r²SCAN gives ScMn2 [Ama2] a net spin moment of 0.00 μ_B/atom. r²SCAN+rVV10 predicts that CaLu2Se4 [I41/amd] has a mean atomic volume of 26.4 Å3/atom. PBEsol+DMFT at 600 K with a fixed double counting, paramagnetic gives Fe3NiAs4 [Pmc21] (double counting: fixed, kelvin: 600) an energy gap from paramagnetic DMFT of 0.0 eV, a DMFT quasiparticle mass enhancement m*/mb of 1.8, an electronic specific heat coefficient γ per formula unit from dynamical mean-field theory of 29.8 mJ/(mol K²), a largest dynamically screened local magnetic moment along a single axis in the paramagnetic phase (DMFT) of 0.7 μB and a highest DMFT-calculated instantaneous local moment along the quantization axis of 1.89 μB. r²SCAN+rVV10 predicts that Sc2RhO2 [I4/mmm] has a density ρ of 5.30 g/cm³, a decomposition energy (negative if stable) of 522 meV per atom, an E_coh of 6.38 eV/atom and a Fermi-level density of states of 0.77 per eV per atom. r²SCAN+D4 gives PCl7 [P-42_1m] a density ρ of 1.95 g/cm³ and a decomposition energy (negative if stable) of -8 meV per atom. r²SCAN gives Na2SrPt3H9 [P-3m1] a net spin moment of 0.00 μ_B/atom. r²SCAN predicts that Tl2SCl6 [Fm-3m] has an optical dielectric constant calculated with r2SCAN of 4.79. GGA-PBE predicts that Ce3MnBi5 [P6_3/mcm] has a density ρ of 9.74 g/cm³, a decomposition energy (negative if stable) of 56 meV per atom, an E_coh of 3.82 eV/atom and a Fermi-level density of states of 2.14 per eV per atom.